First-principles data

CdAl2SiAs4 (space group I-4) was studied in r2SCAN+rVV10, where its net magnetic moment μ equals 0.00 μB per atom.

AlNbVO6 (space group P42nm) was studied in r2SCAN+U, where its net magnetic moment μ equals 0.00 μB per atom.

Zr8Ru3Zn (space group P422) was studied in r²SCAN, where its net magnetic moment μ equals 0.00 μB per atom.

GaNiO3 (space group P-1) was studied in r2SCAN+U, where its net magnetic moment μ equals 0.00 μB per atom.

Zn6MnMg (space group Amm2) was studied in AM05, where its net magnetic moment μ equals 0.33 μB per atom.

Ni5Pd (space group Cmmm) was studied in GGA-PBEsol, where its net magnetic moment μ equals 0.59 μB per atom.

Within r2SCAN+rVV10, barium hexaselenohypodiphosphate (space group P2_1/c) is found to have a net magnetic moment μ of 0.00 μB per atom.

Within r²SCAN, Mo13Ti3 (space group Amm2) is found to have a net magnetic moment μ of 0.00 μB per atom.

cesium hexafluoroiridate(IV) (space group P-3m1) was studied in r²SCAN, where its net magnetic moment μ equals 0.00 μB per atom.

OsWTa3 (space group I4mm) was studied in r²SCAN, where its net magnetic moment μ equals 0.00 μB per atom.

PuNa2KCl6 (space group R3) was studied in r2SCAN+rVV10, where its net magnetic moment μ equals 0.50 μB per atom.

Sn2Nb3Ti3 (space group Pmm2) was studied in r²SCAN, where its net magnetic moment μ equals 0.43 μB per atom.